r2SCAN+rVV10 shifted to the HSE06 gap run on ordered ScOI0.5Br0.5 in C2/m, monoclinic finished: n_∞ = 2.08, electronic contribution to the dielectric constant = 4.33, refractive index at a wavelength of 589 nm = 2.14, zero-frequency electronic birefringence Δn(0) = 0.089, birefringence at 589 nm = 0.100, Abbe number = 24
r2SCAN run on Ba2CuTe4 in P-4m2, tetragonal, wavelength: 633, thickness: 10 finished: smallest principal value of ħω_p = 0.88 eV, ω_p,mid/ω_p,max (principal values) = 1, energy width ΔE of the transparent range above the lowest plasmon resonance = 0.00 eV, reflectance R at λ = 633 nm = 46 %, −Re(ε)/Im(ε) at a wavelength of 633 nm = 0.00, lightness L* = 55
r2SCAN+rVV10 shifted to the HSE06 gap run on Cs2MgZn2Se4 in C2/m, monoclinic finished: refractive index (589 nm, 6° from c) = 2.33, n (E ∥ b, λ = 589 nm) = 2.37, RI at 589 nm (almost normal to the bc plane) = 2.41
r2SCAN+rVV10 and HSE06 run on RbFe2Se3 in Cmcm, orthorhombic finished: ω_LO,max = 316 cm-1
r2SCAN run on YIr2/c-BN(110) stack finished: interface energy = 3.92 J/m^2
r2SCAN run on RuSbAs in Pmn21, orthorhombic finished: VB1–VB2 splitting = 0.55 eV
r2SCAN+U run on CsLaCoO4 in P21/m, monoclinic finished: shortest Co–O distance = 1.77 Å, shortest La–O distance = 2.42 Å, shortest Cs–O distance = 2.94 Å
r2SCAN+rVV10 run on I-42d CuInSe2(110) on F-43m BAs(110) finished: work of separation W_sep = 0.938 J/m^2, smallest cross-interface atomic separation = 2.03 Å, interfacial dipole energy = -0.354 eV